Computed values

Crystal	Space group	Functional	Result
Cr<sub>2</sub>AsSe	P-6m2	r²SCAN	volume of the unit cell 72.12 Å³; number of atoms in the cell 4
Pb<sub>3</sub>Si<sub>3</sub>N<sub>8</sub>	C2	PET-OMat-S (machine-learned potential)	unit cell volume (28 atoms) 375.9 Å³
CuLaKH<sub>5</sub>	Ama2	r²SCAN	conventional cell volume (32 atoms) 460.2 Å³
Al<sub>4</sub>CoCu<sub>2</sub>	P4/mmm	r²SCAN	unit cell volume 95.07 Å³; number of formula units Z 1
Ag2CuAl6	P-3m1	r2SCAN+SOC	volume of the unit cell 157.4 Å³; number of formula units Z 1
OsScRa<sub>2</sub>O<sub>6</sub>	Fm-3m	r²SCAN	unit cell volume 562.8 Å³; number of formula units Z 4
ZnIn	Pmmn	GGA-PBEsol	volume of the unit cell 81.31 Å³; number of formula units Z 2
In<sub>2</sub>B<sub>2</sub>P<sub>3</sub>Sb	Cmm2	PET-OMAD-S (machine-learned potential)	unit-cell volume (Z = 2) 305.7 Å³
Ti<sub>7</sub>Pb<sub>6</sub>CaO<sub>21</sub>	P4mm	r2SCAN+rVV10	conventional cell volume (35 atoms) 435.4 Å³; volume per atom 12.44 Å³
FeCrO2(OH)2	Pm	r2SCAN+rVV10	unit cell volume (8 atoms) 63.84 Å³
HgThF6	Fm-3m	r²SCAN	unit cell volume (Z = 4) 743.4 Å³
Zr2HfTaC2N2	C2/m	GGA-PBEsol	cell volume 375.3 Å³; number of atoms in the cell 32
GdRu2B2	Fddd	r²SCAN	unit cell volume 576.4 Å³; number of formula units Z 8
SbI3	P-31m	LDA	unit cell volume 305.1 Å³; number of formula units Z 2
Ru<sub>2</sub>Nb<sub>2</sub>VTa<sub>3</sub>	Fmmm	GGA-PBEsol	unit cell volume 506.4 Å³; number of formula units Z 4
CaH2CdO2Cl2	P3m1	LDA	unit-cell volume (Z = 1) 115.9 Å³